Computed values

1. MoTi5 (0 0 1) (#2), d_slab = 13.2 Å: r2SCAN surface energy σ 1.97 J/m^2
2. PbCuEr (#186): HSE06 intrinsic Seebeck coefficient at 300 K -10 uV/K, intrinsic Seebeck coefficient at 600 K -19 uV/K, intrinsic Seebeck coefficient at 900 K -27 uV/K
3. MoTbO4Cl (#12): r2SCAN (remark: 4f levels left out) ΔE_hull 0.0 meV/atom, mass density 4.83 g/cm³
4. Fe2YB6 (#71): r2SCAN Y 4d orbital occupancy per atom 2.0, occupied Y 4d band centre relative to EF -4.28 eV, Fe 3d orbital occupancy per atom 6.7, occupied Fe 3d band centre relative to EF -3.08 eV, B 2p orbital occupancy per atom 2.6, occupied B 2p band centre relative to EF -5.48 eV
5. PdNiBaP4 (#119): HSEsol calculated energy gap 0.00 eV
6. AlZn2AgTe4 (#121), conduction electrons: HSE06 + spin-orbit coupling thermopower S with 1e+18 carriers/cm³ at 600 K -335 uV/K, thermopower S with 1e+19 carriers/cm³ at 600 K -160 uV/K, thermopower S with 1e+20 carriers/cm³ at 600 K -94 uV/K
7. FeMn3N4 (#121): r2SCAN elastic constant C11 197 GPa, elastic constant C12 137 GPa, elastic constant C13 129 GPa, elastic constant C33 204 GPa, elastic constant C44 67.9 GPa, elastic constant C66 73.4 GPa
8. BaTe4Cl6 (#2): r²SCAN+rVV10 mean Ba Bader volume 28.0 Å3, mean Te Bader volume 31.5 Å3, mean Cl Bader volume 32.6 Å3
9. BiSr4Te2Br (1 0 0) (#139), d_slab = 13.2 Å: HSE06 E_vac − E_CBM 2.26 eV
10. In2CdZnMg2 (#115): HSE06 volume 23.8 Å³ per atom
11. HfCrSbO6 (10-12) (#163): r²SCAN+U surface energy σ 1.43 J/m^2
12. SnAlMg2 (#139): SCAN+rVV10 density of states within about 0.2 eV of the Fermi energy 0.382 states/eV per atom, Fermi-surface average of vF 12.63 10⁵ m/s
13. CaBa4O5 (#87): SCAN+rVV10 formation energy -2.92 eV/atom
14. Ra2NbF8 (Cm): r²SCAN shifted to the HSE06 gap calculated absorption onset relative to the band gap 1.43 eV, E_onset (direct absorption, α = 10/μm) 3.80 eV, direct optical absorption coefficient α at λ = 589 nm 0.00 per μm, maximum theoretical PV efficiency for a 0.5-micrometer-thick absorber (direct absorption only) 0.5 %
15. amorphous Si0.71Al0.23B0.06O1.855: r²SCAN+rVV10 (remark: a learned potential made the glass; this method failed its lab check; its conductivities tend to be low) Allen–Feldman κ at 600 K 1.10 W/m-K
16. Zn4Au2Y3 (#12): r2SCAN elastic constant C46 -5.5 GPa